{"compound": "Al1 Fe2 Re1", "space_group": "F-43m", "method": "LDA", "remark": "another spin order may be lower", "net moment [μB/formula unit]": 2.51}
{"compound": "gallium antimonate (GaSbO4)", "space_group": "P21/c", "method": "r²SCAN", "net moment [μB/formula unit]": 0.00}
{"compound": "Fe1 H8 Zr3", "space_group": "Pm-3m", "method": "r²SCAN", "magnetic moment per formula unit [μB]": 0.00}
{"compound": "Cu1 Fe2 Nb3", "space_group": "P4/mmm", "method": "LDA", "remark": "another spin order may be lower", "net moment [μB/formula unit]": 1.92}